Calculations on B2 iron monoaluminide with DFT (LDA) yield a unit cell volume (2 atoms) of 22.20 Å³.

Calculations on orthorhombic TaNbO<sub>5</sub> (Cmmm) with PET-OMAD-S (machine-learned potential) yield a unit cell volume of 527.0 Å³ and a number of formula units Z of 4.

Calculations on orthorhombic Na<sub>3</sub>Ba<sub>2</sub>CaP<sub>2</sub>Sb (Amm2) with r²SCAN+D4 yield a unit cell volume of 508.2 Å³ and a number of atoms in the cell of 18.

Calculations on orthorhombic Hf<sub>2</sub>TiN<sub>4</sub> (Pnma) with DFT-r2SCAN yield a unit cell volume of 310.2 Å³, a number of formula units Z of 4 and a volume per atom of 11.08 Å³.

Calculations on rhombohedral Nd<sub>3</sub>ScTi<sub>4</sub>O<sub>14</sub> (R-3m) with DFT-r2SCAN yield a unit cell volume (hexagonal axes, 66 atoms) of 795.3 Å³.

Calculations on monoclinic ZnHf<sub>6</sub>N<sub>3</sub> (P2<sub>1</sub>/m) with r²SCAN+rVV10 yield a unit cell volume (Z = 2) of 302.0 Å³.

Calculations on triclinic ZnGa<sub>2</sub>Se<sub>3</sub>Te (P1) with DFT (LDA) yield a unit cell volume (7 atoms) of 171.5 Å³.

Calculations on orthorhombic Mg<sub>2</sub>SnS<sub>3</sub> (Immm) with DFT-PBEsol yield a unit cell volume of 238.2 Å³ and a number of formula units Z of 2.

Calculations on SrCa2In2N4 (C2/m) with DFT-r2SCAN yield a unit cell volume (Z = 2) of 307.1 Å³.

Calculations on Mg4Zn3Sb2O12 (C2/c) with DFT-r2SCAN yield a unit cell volume of 937.4 Å³ and a number of formula units Z of 4.

With DFT-r2SCAN, we obtain for trigonal NbRe<sub>2</sub> (P-3m1) a unit cell volume (3 atoms) of 47.58 Å³ and a volume per atom of 15.86 Å³.

Calculations on CoNi3Sb4 (Pmma) with DFT-r2SCAN yield a unit cell volume (16 atoms) of 272.2 Å³ and a volume per atom of 17.01 Å³.

Calculations on orthorhombic CsCu<sub>2</sub>VS<sub>4</sub> (Ama2) with DFT-PBE yield a unit cell volume (32 atoms) of 806.1 Å³.

With DFT-r2SCAN, we obtain for orthorhombic Zn<sub>2</sub>SiO<sub>4</sub> (zinc silicate) (Cmc2<sub>1</sub>) a unit cell volume (28 atoms) of 250.5 Å³.

With r²SCANh, we obtain for Ag12Hg5PdGe6S24 (P1) a unit cell volume of 1094 Å³, a number of atoms in the cell of 48 and a volume per atom of 22.79 Å³.

Calculations on cubic Li<sub>3</sub>NbS<sub>4</sub> (P-43m) with r²SCAN+rVV10 yield a unit cell volume (8 atoms) of 215.3 Å³.

With DFT (LDA), we obtain for Zn4As2IBr (I-4) a unit cell volume (16 atoms) of 393.4 Å³.

With r²SCAN+rVV10, we obtain for CsPaH2Br8 (P-1) a unit cell volume (Z = 1) of 375.2 Å³.

With revTPSS, we obtain for VMoO5 (P4/n) a unit cell volume (14 atoms) of 195.6 Å³.

With MACE-MPA-0 (machine-learned potential), we obtain for tetragonal Ga<sub>4</sub>Si (I4/m) (remark: doubtful: it relaxed to a cell whose proportions differ from the given one's by over 8%) a unit cell volume of 182.5 Å³, a number of atoms in the cell of 10 and a volume per atom of 18.25 Å³.

Calculations on hexagonal Bi<sub>2</sub>Ge<sub>3</sub>O<sub>9</sub> (P6<sub>3</sub>/m) with optB88-vdW yield a unit cell volume of 425.6 Å³ and a number of atoms in the cell of 28.

Calculations on tetragonal lanthanum vanadate with r²SCAN+U yield a unit cell volume of 365.0 Å³ and a number of formula units Z of 4.

Calculations on monoclinic cobalt monogermanide (C2/m) with BEEF-vdW yield a unit cell volume (Z = 8) of 216.0 Å³.

Calculations on In4AlN5 (I-4m2) with DFT-HSE06 yield a unit cell volume of 286.2 Å³ and a number of formula units Z of 2.